DFT results

Q: What does r2SCAN, harmonic, at constant volume give for gamma-MoC in P-6m2?
A: The CV(298 K) from r2SCAN harmonic phonons is 34.4 J/(mol K).
Experimentally, MoC (phase not stated) has a heat capacity of 8.99 cal/(mol K) (298 K).

Q: What does r2SCAN+U give for ZnMnIrO6 in P-31c?
A: The vibrational entropy at 50 K is 8.1 J/(mol K), the vibrational entropy at 100 K is 35.1 J/(mol K), the vibrational entropy at 200 K is 97.2 J/(mol K), the vibrational entropy at 298 K is 154.8 J/(mol K), the vibrational entropy at 600 K is 286.2 J/(mol K) and the vibrational entropy at 1000 K is 394.2 J/(mol K).

Task: estimate the r2SCAN result for LaRhAl in Pnma.
Answer: E above hull 0.0 meV/atom, energy of cohesion 5.19 eV per atom, electronic DOS g(EF) 0.54 per eV per atom, γ_bare 3.78 mJ/(mol K²) and density 7.09 g/cm³

Q: What does r2SCAN give for AgAu4Zn4 in I4/m?
A: The E above hull is 75 meV/atom, the energy of cohesion is 2.63 eV per atom, the electronic DOS g(EF) is 0.26 per eV per atom, the γ_bare is 5.49 mJ/(mol K²), the density is 13.22 g/cm³ and the DFT+SOC formation energy is -0.142 eV per atom.